DFT results

r²SCAN+rVV10 with HSE06 band edges run on ordered Mg₀.₅Hg₀.₅Te in I4̄2d, antisite Te on the Hg sublattice, defect formation energy minimized over growth conditions (remark: further charges may be stable) finished: formation energy for E_F in the middle of the band gap = 1.53 eV
HSE06 run on HfSc₃Li₃Se₈ in R3̄m finished: calculated E_gap = 1.8 eV
r2SCAN run on Ti₈C₃N₂ in C2/m finished: orbital-resolved DOS at E_F for Ti 3d (eV⁻¹ per Ti atom) = 0.66, orbital-resolved DOS at E_F for C 2p (eV⁻¹ per C atom) = 0.038, orbital-resolved DOS at E_F for N 2p (eV⁻¹ per N atom) = 0.034
r2SCAN run on Sc2Mg2CuAu2Zn in P-4m2, (101) surface, ending in half a plane of CuZn over 2 Sc and, on the other side, ending in half a plane of CuZn over 2 Mg finished: surface energy averaged over both terminations = 1.31 J/m2, isotropic part of the mean tensile surface stress = 1.2 N/m
r²SCAN+rVV10 run on CeLaNa₂Se₄ in P2/m finished: formation enthalpy = -2.0 eV/atom
HSE06 run on AlZr₂C MAX phase finished: frequency of the lowest Γ-point optical mode (negative values denote imaginary frequencies) = 70.85 cm^-1
r2SCAN run on In₃Pt₄MgBa₂ in P4̄m2 finished: D(E_F) with spin-orbit interaction = 0.50 per eV per atom
r2SCAN run on Yb2CuGe4O12 in P-1, at 300 K finished: phonon thermal conductivity along the a axis = 3.9 W/mK, lattice contribution to the b-axis thermal conductivity = 4.2 W/mK, phonon thermal conductivity parallel to c = 4.0 W/mK